Formula & Symmetry & Method & Cell volume V (Z = 2) [Å³] \\
\hline
monoclinic In$_{3}$Au$_{2}$Sb$_{5}$ & C2/m, No. 12 & GGA-PBEsol & 510.1 \\